Compound; Space group; Functional; Remark; Result
FeRh4AuGa2; P4/mmm; PBEsol; another spin order may be lower; total magnetic moment per formula unit 4.19 μB
LiMnCl4; Fdd2; r2SCAN+U+rVV10; -; magnetic moment 4.00 μB per formula unit
SrBiVO5; P-1; PBEsol; -; total magnetic moment 0.00 μB per formula unit
ScTi3Co2; Pmc21, No. 26; r2SCAN; -; net magnetic moment 0.00 μB/formula unit
L10 NiPt; -; vdW-DF; -; total spin moment 1.05 μB/formula unit
BaGe; Cmcm, No. 63; r2SCAN+rVV10; -; total magnetic moment 0.00 μB per formula unit
ZrNbSi2; P4/mbm, No. 127; r2SCAN; -; total magnetic moment 0.00 μB/formula unit
Cs5SnBi2P; P21/c, No. 14; r2SCAN+rVV10; -; total magnetic moment 0.00 μB per formula unit
LaYTe4S2; Amm2; r2SCAN+rVV10; -; magnetic moment 0.00 μB per formula unit
Tl3NpGe2Se6; C2/m, No. 12; r2SCAN+rVV10; -; total magnetic moment 0.00 μB per formula unit
AcHg2F8; I422, No. 97; r2SCAN; -; total magnetic moment per formula unit 1.00 μB
FeNi3; I4/mmm, No. 139; r2SCAN; -; total magnetic moment 5.1 μB per formula unit
Co4Pd3Ni3; P3m1, No. 156; r2SCAN+rVV10; another spin order may be lower; magnetic moment 11.08 μB/formula unit
LiTa2Os5B2; P4/mbm, No. 127; PBE; -; magnetic moment 0.00 μB per formula unit
BaSi; Cmcm, No. 63; r2SCAN+rVV10; -; total spin moment per formula unit 0.00 μB
AgBiCr2O6; R3, No. 146; r2SCAN; -; net magnetic moment per f.u. 4.0 μ_B
CuFe2Ti3(PO4)6; P1; r2SCAN+U; -; total magnetic moment 7.00 μB per formula unit
La2NiTiO6; P-1, No. 2; r2SCAN+U; -; total magnetic moment 0.00 μB per formula unit
Zn2PdO4; Imma, No. 74; r2SCAN; -; net magnetic moment 0.00 μB per formula unit
EuAl2GaSi; I4mm; r2SCAN+SOC; another spin order may be lower; net magnetic moment 7.04 μB/formula unit
FePdNiPt; P4/mmm; r2SCAN; another spin order may be lower; total spin moment per formula unit 4.78 μB
CaYAlHfO6; P-1, No. 2; r2SCAN; -; net magnetic moment 0.00 μB per formula unit
AgTe5; Cmcm, No. 63; r2SCAN; -; magnetic moment 0.00 μB/formula unit
SrRh6As4; P-6m2, No. 187; r2SCAN; -; net magnetic moment 0.00 μB/formula unit